Computed values

P3̄m1 Ni₂In₃(101̄0) on P6₃/m Ca₅P₃O₁₂F(112̄0); r2SCAN+rVV10; shortest nearest-neighbor distance across the interface 2.03 Å; interfacial dipole 1.41 eV
CaAgBi (P6₃mc, No. 186), substitutional C impurity at the Bi site (C_Bi), under the most favorable growth conditions for the defect; r2SCAN+rVV10 with HSE06 band edges; formation energy for EF in the middle of the band gap 3.20 eV
Fe₃AuN (Pm3̄m, No. 221); r2SCAN meta-GGA; iron site moment 2.58 μ_B; gold site moment 0.08 μ_B; nitrogen site moment 0.03 μ_B
KSb₄F₁₃ (I4̄, No. 82); r2SCAN meta-GGA; conduction-band effective mass parallel to the ab plane 2.4 m_e; electron effective mass along [001] 1.5 m_e